First-principles data

compound	symmetry	system	expt.	method	298.15 K entropy [J/(mol K)]
CdZn2S3	P3m1	-	-	PBEsol	192.30
TaMo2 intermetallic	I4/mmm	-	-	PBEsol	89.31
CdZnSSe	P3m1	-	-	PBEsol	146.00
delafossite CuAlO2	R-3m	-	standard entropy = 67 J/(mol K) (298 K)	PBEsol	65.28
hcp Sr	P63/mmc	-	Sr (Fm-3m): standard entropy = 54.4 J/(mol K) (298 K)	PET-OMAD-S (machine-learned potential)	54.27
wurtzite InAs	-	-	InAs (F-43m): standard entropy = 74.7 J/(mol K) (298 K)	PBEsol	78.80
hexagonal InN	-	under 3 GPa	InN (hexagonal, P63mc) at ambient pressure: standard entropy = 43.5 J/(mol K) (298 K)	PET-OMAD-S (machine-learned potential)	46.18
ordered In0.5Al0.5N	R-3m	-	-	PBEsol	34.90